DFT results

According to r2SCAN+rVV10 shifted to the HSE06 gap, Cs3NdAc2Te6 (C2/m) (remark: 4f levels left out) has a theoretical absorption onset relative to the band gap of 0.44 eV, an E_onset (direct absorption, α = 10/μm) of 2.88 eV, an α_direct at λ = 589 nm of 0.00 per μm and an ideal solar cell efficiency for a 0.5 μm thick absorber with direct absorption only of 6.6 %.
At the r2SCAN shifted to the HSE06 gap level, monoclinic Tl2MnTi2S6 (C2/m, no. 12) shows a theoretical absorption onset relative to the band gap of 0.19 eV, an E_onset (direct absorption, α = 10/μm) of 1.46 eV, an α_direct at λ = 589 nm of 16 per μm and an ideal solar cell efficiency for a 0.5 μm thick absorber with direct absorption only of 27.2 %.